DFT results

| Crystal | Space group | Method | Incompressibility [GPa] | observed |
|---|---|---|---|---|
| Al3Cu2Hf2IrZr | Amm2, orthorhombic | DFT-r2SCAN | 150 | - |
| NiO2Sr | Cmcm, orthorhombic | r2SCAN+U | 111 | - |
| O2Th | Pnma, orthorhombic | DFT-r2SCAN | 170 | O2Th (Fm-3m): bulk modulus 193 GPa (298 K) |
| L21 GeRu2Ti | - | DFT-r2SCAN | 250 | - |